Within DFT-PBEsol, Bi1 O2 Te1 Y1 (P21/m) (using the LaBiO2Te cell parameters) is found to have a median optical excitation energy of 3.697 eV.

Within HSE06 + SOC, electrons in Ba3CaTa2O9 (P-3m1) is found to have a Seebeck coefficient (1e+18 cm⁻³ doping, 300 K) of -463 μV K⁻¹, a Seebeck coefficient (1e+19 cm⁻³ doping, 300 K) of -272 μV K⁻¹, a Seebeck coefficient (1e+20 cm⁻³ doping, 300 K) of -132 μV K⁻¹ and a Seebeck coefficient (1e+21 cm⁻³ doping, 300 K) of -72 μV K⁻¹.

Holes in intermetallic Pt2CuAl (P4/mmm) was studied in r2SCAN + SOC (remark: The undoped crystal's own electrons and holes change the coefficient by 10 μV/K or more up to 10²¹ per cm³ at 300 K, up to 10²¹ at 600 K and up to 10²¹ at 900 K, and the second set's often at heavier doping and lower temperature too. Those values hang on the overlap, and on giving electrons and holes the same relaxation time), where its Seebeck coefficient (1e+18 cm⁻³ doping, 300 K) equals 6 μV K⁻¹, its Seebeck coefficient (1e+19 cm⁻³ doping, 300 K) equals 6 μV K⁻¹, its Seebeck coefficient (1e+20 cm⁻³ doping, 300 K) equals 6 μV K⁻¹ and its Seebeck coefficient (1e+21 cm⁻³ doping, 300 K) equals 6 μV K⁻¹.

Within DFT-r2SCAN, B2 Ba1 Nb1 O6 (R-3) is found to have a bulk modulus B of 98 GPa.

francium magnesium phosphide (FrMg4P3) (P4/mmm) was studied in r2SCAN+rVV10, where its Mg–P nearest-neighbor distance equals 2.51 Å and its Fr–P nearest-neighbor distance equals 3.92 Å.

Am1 O6 Sb1 Ti1 (P312) was studied in DFT-r2SCAN, where its E_f equals -2.65 eV per atom.

Within DFT-r2SCAN, a neutral As vacancy in As1 K1 S3 (P21) (periodic cell with 30 atoms) is found to have a mean radial displacement of the defect's first coordination shell (positive outward) of 0.334 Å and a maximum displacement of a host atom from its unrelaxed position of 1.459 Å.

potassium copper phosphide (K3Cu3P2) (R-3m) was studied in DFT-r2SCAN, where its maximum polar-mode LO frequency ωLO equals 384 cm-1.

The Cu 2p core level of 2H-CuScO2 (reference: copper, in space group 225) was studied in DFT-r2SCAN, where its EB measured from E_VBM equals 932.10 eV, its ΔBE equals -0.60 eV, its core-level shift excluding final-state screening equals -1.68 eV and its final-state contribution to the core-level shift equals 1.08 eV.

NbS3 (P21/c) was studied in r2SCAN + SOC, where its spin-orbit-induced spin splitting in the valence band equals 0.00 meV, its valence-band linear Rashba/Dresselhaus spin-splitting coefficient equals 0.00 eV Å, its energy separation of the spin-split conduction bands equals 0.00 meV and its linear spin-splitting coefficient of the conduction band equals 0.00 eV Å.

vacancy-ordered double perovskite Cs2SnBr6 (Fm-3m) was studied in r2SCAN+rVV10, where its √⟨u²⟩ per Cartesian component for Cs at 0 K equals 0.052 Å, its √⟨u²⟩ per Cartesian component for Sn at 0 K equals 0.040 Å and its √⟨u²⟩ per Cartesian component for Br at 0 K equals 0.054 Å.

tin rhenium sulfide (SnReS4) (P2/m) was studied in r2SCAN+rVV10, where its E_f equals -0.41 eV per atom.